At the r2SCAN+rVV10 level, monoclinic Ta2PtSe6 (C2/m, No. 12) shows a plasma energy ħω_p of 2.37 eV, an RMS Fermi velocity of 4.10 ×10⁵ m/s, a ρλ of 38.7 ×10⁻¹⁶ Ω m², a lowest free-carrier plasma energy of 0.79 eV, an ω_p,max of 3.35 eV and a ρλ along the most favorable axis of 21.5 ×10⁻¹⁶ Ω m².

At the r2SCAN+U level, trigonal Mn4Ta2O9 (P-3c1, No. 165) (temp. 300 K) shows a lattice thermal conductivity along the a axis within a single 100 nm grain of 2.9 W/m-K, a b-axis lattice thermal conductivity of a single 100 nm grain of 2.9 W/m-K and an intragranular κ_lat along the c axis (grain size 100 nm) of 3.1 W/m-K.

At the r2SCAN+D3(BJ) level, trigonal HfSnS4 (P3m1, No. 156) (+1.5% biaxial strain in (0001), no Poisson relaxation) shows a mean distance to the closest neighbouring atom of 2.565 Å, a minimum first-shell distance around S of 2.551 Å and a maximum distance from S to its first-shell neighbors of 2.579 Å.

At the HSE06 with spin-orbit coupling where it matters, over all directions level, InGe3Te (P63mc) shows an average electron effective mass of 0.10 m0.

According to r2SCAN, Y2GaCu3O6 (C2/m) has an average electron effective mass of 0.73 m0.

According to r2SCAN, hexagonal Zr4AuC2Sb (P-6m2, No. 187) has a n(Sb 5s) per atom summed over filled states of 1.6, an occupied Sb 5s band center relative to the Fermi level of -10.09 eV, a n(Sb 5p) per atom summed over filled states of 3.5 and an occupied Sb 5p band center relative to the Fermi level of -3.66 eV.

At the r2SCAN level, tetragonal BaTiN2 (P4/nmm, No. 129) shows a highest phonon frequency ω_max of 820 cm^-1, a maximum longitudinal phonon frequency at the Gamma point of 820 cm^-1, a mean phonon frequency of 326 cm^-1, a Debye temperature Θ_D based on the mean phonon frequency ⟨ω⟩ of 626 K, a max. phononic bandgap width of 49 cm^-1 and a zero-point energy (ZPE) of 60.6 meV/atom.

At the r2SCAN+rVV10 level, orthorhombic CuPd3O4 (Pnnm, No. 58) shows a largest atom-resolved magnetic moment of 0.58 μB, a saturation magnetisation μ_0M_s of 0.00 T and a min(E_non-FM) − E_FM of -8 meV per magnetic atom.

According to r2SCAN+rVV10, monoclinic BaPdAuBi2 (P21/m, No. 11) has a V_zz(Ba) of 2.13 ×10²¹ V/m², a (V_xx − V_yy)/V_zz at the Ba site of 0.41, an absolute value of the nuclear quadrupole coupling constant of barium of 12.2 MHz, a highest NQR transition frequency for Ba of 6.26 MHz, a V_zz(Pd) of -3.32 ×10²¹ V/m² and a (V_xx − V_yy)/V_zz at the Pd site of 0.72.

According to r2SCAN, orthorhombic Ca5YMg4 (Pmmm, No. 47) has an elastic tensor component C44 of 27.9 GPa, an elastic tensor component C55 of 27.9 GPa and an elastic tensor component C66 of 24.4 GPa.

According to r2SCAN with HSE06 band edges, the Rh(i) defect in cubic HgRh2Se4 (Fd-3m, No. 227) (growth conditions most conducive to defect formation) has a formation energy (charge +4, Fermi level at VBM) of 2.10 eV, a formation energy (charge +3, Fermi level at VBM) of 1.70 eV, a formation energy (charge +1, Fermi level at VBM) of 1.47 eV and a formation energy (charge 0, Fermi level at VBM) of 2.41 eV.

At the r2SCAN level, EuC2 (I4/mmm) shows a V_zz(Eu) of -12.7 ×10²¹ V/m², a (V_xx − V_yy)/V_zz at the Eu site of 0.00, an absolute value of the nuclear quadrupole coupling constant of europium of 276 MHz, a highest NQR transition frequency for Eu of 82.9 MHz, a V_zz(C) of -6.80 ×10²¹ V/m² and a (V_xx − V_yy)/V_zz at the C site of 0.00.

According to r2SCAN, LaBiRu2O7 (Imma) has a n(Bi 6p) per atom summed over filled states of 1.3, an occupied Bi 6p band center relative to the Fermi level of -5.20 eV, a n(Ru 4d) per atom summed over filled states of 5.9, an occupied Ru 4d band center relative to the Fermi level of -3.54 eV, a n(O 2p) per atom summed over filled states of 4.8 and an occupied O 2p band center relative to the Fermi level of -4.41 eV.

At the HSE06 level, tetragonal CsMnAs (P4/nmm, No. 129) shows a calculated E_g^dir of 1.63 eV.

According to r2SCAN, with independent particles, SrZn4Ge2 (Cmmm) (gap: HSE06) has a film thickness required to reach an optical density of 3 at 193 nm of 57 nm, a n (film, λ = 193 nm) of 0.50 and an extinction coefficient k of the film at 193 nm of 2.06.

At the r2SCAN+rVV10 level, P42/nmc HgI2(001) on Pnma NdBO3(101) shows a work of separation (WoS) of 0.248 J/m^2, a shortest interatomic distance across the interface of 3.03 Å and an interfacial dipole shift of -0.119 eV.

According to r2SCAN, tetragonal FeRh2Pt (I-4m2, No. 119) has a Fermi-level DOS projected onto Fe 3d orbitals (per eV per Fe atom) of 0.39, a Fermi-level DOS projected onto Rh 4d orbitals (per eV per Rh atom) of 1.24 and a Fermi-level DOS projected onto Pt 5d orbitals (per eV per Pt atom) of 0.63.

According to r2SCAN+U, monoclinic SrCr2O4 (P21/m, No. 11) has a Pugh's ratio B/G of 1.94, a longitudinal sound velocity of 7.06 km s⁻¹, a shear sound velocity of 3.90 km s⁻¹, an average sound velocity of 4.35 km s⁻¹, a θ_Debye of 565 K and a minimum phonon thermal conductivity of 1.6 W/m-K.

At the r2SCAN+rVV10 level, hexagonal KSnAs (P63mc, No. 186) (temp. 300 K) shows a lattice thermal conductivity along the a axis within a single 100 nm grain of 2.7 W/m-K, a b-axis lattice thermal conductivity of a single 100 nm grain of 2.7 W/m-K and an intragranular κ_lat along the c axis (grain size 100 nm) of 1.6 W/m-K.

At the HSE06 level, Rb2NbOCl5 (I4mm) shows a calculated E_g^dir of 3.23 eV and a calculated band-gap energy (incl. SOC) of 3.16 eV.

At the r2SCAN level, orthorhombic Sc2InIrO8 (Cmmm, No. 65) shows an average second-order on-site IFC of Sc atoms of 202 N/m, an average second-order on-site IFC of In atoms of 246 N/m, an average second-order on-site IFC of Ir atoms of 801 N/m and an average second-order on-site IFC of O atoms of 202 N/m.

At the r2SCAN+rVV10 level, cubic Rb3BiSe3 (P213, No. 198) shows an energy above the convex hull of 0.0 meV/atom, a cohesive energy E_c of 3.00 eV per atom, a density of 4.55 g cm⁻³ and a heat of formation with spin-orbit effects included of -1.095 eV per atom.

At the r2SCAN level, tetragonal Ta4MnSi3 (I4/mcm, No. 140) shows a logarithmic volume derivative of the magnetic moment of 1.47 and an inverse volume compressibility of 202 GPa.

According to r2SCAN, tetragonal MnNi2Au (P4/mmm, No. 123) has a Fermi-level DOS projected onto Mn 3d orbitals (per eV per Mn atom) of 0.11, a Fermi-level DOS projected onto Ni 3d orbitals (per eV per Ni atom) of 1.08 and a Fermi-level DOS projected onto Au 5d orbitals (per eV per Au atom) of 0.19.

At the GFN1-xTB (tight binding) level, tetragonal In5N4Sb (I-4, No. 82) shows a bulk modulus B_0 of 64 GPa.

At the r2SCAN level, orthorhombic Pt5Zn2Sn (Pbam, No. 55) shows an average Pt Bader charge of -0.51 e, an average Zn Bader charge of 0.75 e and an average Sn Bader charge of 1.05 e.

According to r2SCAN+U, tetragonal K2FeP2O7 (P-421m, No. 113) has a n(K 3p) per atom summed over filled states of 6.0, a normalized first moment of the occupied K 3p projected density of states about the VBM of -12.53 eV, a n(Fe 3d) per atom summed over filled states of 6.2, a normalized first moment of the occupied Fe 3d projected density of states about the VBM of -3.29 eV, a n(P 3p) per atom summed over filled states of 1.1 and a normalized first moment of the occupied P 3p projected density of states about the VBM of -6.56 eV.

According to r2SCAN+rVV10, Ca2NiZn (R3m) has a ρ × λ (worst axis) of 15.9 ×10⁻¹⁶ Ω m².

At the PBEsol level, Si substituting for In (site 2 of 2) in Ti12AgIn3 (P4/mmm) (1 in 6) shows an energy of substitution of -1.33 eV.

At the r2SCAN+U level, triclinic MnV3Sb2(PO4)6 (P1, No. 1) shows an elastic tensor component C45 of 1.3 GPa, an elastic tensor component C46 of 0.7 GPa and an elastic tensor component C56 of -1.7 GPa.

At the r2SCAN level, tetragonal Ba4PtGa4 (P42/nmc, No. 137) shows a n(Ba 5p) per atom summed over filled states of 5.9, an occupied Ba 5p band center relative to the Fermi level of -14.21 eV, a n(Pt 5d) per atom summed over filled states of 9.2, an occupied Pt 5d band center relative to the Fermi level of -3.34 eV, a n(Ga 4s) per atom summed over filled states of 1.4 and an occupied Ga 4s band center relative to the Fermi level of -5.58 eV.

According to r2SCAN+U shifted to the HSE06 gap, Ca2AlCrO5 (Ima2) has a refractive index n_a at 589 nm of 1.85, a RI at 589 nm (along b) of 1.91 and a refractive index n_c at 589 nm of 1.89.